tetragonal MnCoPd2Pt8 (space group I4mm, tetragonal) by GGA-PBEsol → volume of the conventional unit cell (Z = 2) 345.8 Å³